Simulation summary

LiGaSSe (space group P3m1); PBE; conventional cell volume: 73.05 Å³; number of formula units Z: 1
BaLa2In2Se7 (space group Pbam); revPBE+D3; cell volume (Z = 2): 642.7 Å³
Ag2Zn3Ga3 (space group R32); HSE06; volume of the unit cell (hexagonal axes): 398.2 Å³; number of atoms in the cell: 24
RbNa2Sc3Te6 (space group Cm); r2SCAN; unit cell volume: 754.6 Å³; number of atoms in the cell: 24; volume per atom: 31.44 Å³